Computed values

Task: estimate the r2SCAN+D3(BJ) result for Hf₂TaVS₄Se₄ [C2/m].
Answer: density of electronic states g(E) within roughly 0.4 eV on either side of the Fermi level 0.237 states/eV per atom, spin polarization near EF 71.75 % and maximum atom-resolved spin moment 1.796 Bohr magnetons